Calculated properties

Bi2SiO5 in Cmc21, N on O's site, site 4a at 0 0.48 0.7 by r2SCAN with HSE06 band edges => unpaired electrons (charge +3) 0.00, unpaired electrons (charge +1) 0.00, unpaired electrons (charge 0) 1, unpaired electrons (charge -1) 0.00
La4AgAu3 in Pmm2, #25 by DFT (r2SCAN) => states at Fermi level with spin-orbit coupling 0.65 per eV per atom